Calculated properties

MnBeSiO4 in I-4, double counting: following, kelvin: 600
functional: PBEsol+DMFT at 600 K, paramagnetic
paramagnetic DFT+DMFT gap: 5.5 eV
largest long-lived local moment along one axis in paramagnetic DMFT: 4.9 Bohr magnetons
largest DMFT instantaneous on-site magnetic moment (z component): 4.88 Bohr magnetons

CoB2O4 in C2/c, double counting: following, kelvin: 600
functional: PBEsol+DMFT at 600 K, paramagnetic
paramagnetic DFT+DMFT gap: 5.8 eV
largest long-lived local moment along one axis in paramagnetic DMFT: 2.9 Bohr magnetons
largest DMFT instantaneous on-site magnetic moment (z component): 2.91 Bohr magnetons